{"formula": "YScAl2N4", "sg": "Pmmm", "xc": "DFT (r2SCAN)", "unit cell volume (8 atoms) [Å³]": 88.31}
{"formula": "CsAuBr4", "sg": "C2/c", "xc": "r²SCAN+rVV10", "unit cell volume (Z = 4) [Å³]": 843.1}
{"formula": "PbHgSeTe", "sg": "R3m", "xc": "PET-MAD-S 1.6 (machine-learned potential)", "cell volume (hexagonal axes) [Å³]": 349.2, "number of atoms in the cell": 12, "volume per atom [Å³]": 29.10}
{"formula": "Ca4AuInPb2", "sg": "R-3m", "xc": "DFT (r2SCAN)", "volume of the conventional unit cell (hexagonal axes, Z = 3) [Å³]": 669.1}
{"formula": "geversite (PtSb2)", "xc": "r²SCAN+rVV10", "cell volume V [Å³]": 271.9, "number of formula units Z": 4}
{"formula": "Ba3Zn3Bi4", "sg": "Pnna", "xc": "DFT (r2SCAN)", "volume of the unit cell [Å³]": 1380, "number of formula units Z": 4, "volume per atom [Å³]": 34.51}
{"formula": "SrBi2O6", "sg": "P-31m", "xc": "DFT-PBEsol", "conventional cell volume [Å³]": 144.2, "number of formula units Z": 1}
{"formula": "MnP-type IrSi", "sg": "Pnma", "xc": "DFT (r2SCAN)", "cell volume V [Å³]": 113.0, "number of atoms in the cell": 8}
{"formula": "CsTaF6", "sg": "Pa-3", "xc": "DFT (r2SCAN)", "unit cell volume (Z = 4) [Å³]": 613.8}
{"formula": "Pt12CoNi2", "sg": "I4/m", "xc": "EAM (force field)", "volume of the conventional unit cell (30 atoms) [Å³]": 424.0}
{"formula": "Au6InGe", "sg": "I4/mmm", "xc": "SevenNet-0 (machine-learned potential)", "unit cell volume (16 atoms) [Å³]": 307.5}
{"formula": "Sr4InSi3", "sg": "Pmm2", "xc": "DFT (r2SCAN)", "volume of the conventional unit cell (Z = 1) [Å³]": 239.4, "volume per atom [Å³]": 29.92}
{"formula": "BN", "sg": "P-6m2", "xc": "GFN1-xTB (tight binding)", "cell volume V (Z = 2) [Å³]": 37.00}
{"formula": "CrCoPt2", "sg": "I4/mmm", "xc": "DFT (r2SCAN)", "unit-cell volume (Z = 2) [Å³]": 110.9}
{"formula": "simple cubic Bi", "xc": "rSCAN", "volume of the conventional unit cell (1 atom) [Å³]": 34.79}
{"formula": "CdGeI4", "sg": "P2/m", "xc": "r²SCAN+rVV10", "volume of the conventional unit cell (Z = 1) [Å³]": 215.2}
{"formula": "Au4Si", "sg": "I-42m", "xc": "DFT-PBEsol", "volume of the unit cell (Z = 2) [Å³]": 175.7}
{"formula": "Ni2HfGa", "sg": "Fm-3m", "xc": "revTPSS", "unit cell volume (Z = 4) [Å³]": 215.2}
{"formula": "Cr5Mn5Ni2O16", "sg": "Cm", "xc": "PBE+U", "unit cell volume (Z = 2) [Å³]": 627.8, "volume per atom [Å³]": 11.21}
{"formula": "C11H13FN2O5", "sg": "P-1", "xc": "r²SCAN+rVV10", "cell volume V [Å³]": 547.8, "number of atoms in the cell": 64}
{"formula": "Sr5Bi3O", "sg": "I4/mcm", "xc": "DFT (r2SCAN)", "cell volume [Å³]": 1214, "number of atoms in the cell": 36}
{"formula": "Li3Co2Fe2O8", "sg": "C2/m", "xc": "r²SCAN+U", "unit-cell volume (30 atoms) [Å³]": 257.1}
{"formula": "AlB2-type ZrB2", "sg": "P6/mmm", "xc": "HISS", "volume of the conventional unit cell [Å³]": 30.26, "number of formula units Z": 1}
{"formula": "Ga3NAs2", "sg": "I-4m2", "xc": "PET-OMat-S (machine-learned potential)", "unit cell volume (12 atoms) [Å³]": 229.6}